Computed values

[r2SCAN+U] CuPt2GaO6 in C2/m, monoclinic, temperature: 300: largest principal value of the r2SCAN+U BTE lattice thermal conductivity tensor at 300 K = 52.09 W/m-K, average lattice thermal conductivity of the isotopically pure crystal at 300 K (BTE, r2SCAN+U) = 38.96 W/m-K, four-phonon contribution to the total scattering rate of heat-carrying phonons at 300 K (BTE, r2SCAN+U) = 7.7 %, r2SCAN+U BTE phonon MFP at 50% thermal conductivity accumulation at 300 K = 308.4 nm, κL along a at 300 K (BTE, r2SCAN+U) = 51.77 W/m-K, lattice thermal conductivity along the b axis at 300 K (BTE, r2SCAN+U) = 45.43 W/m-K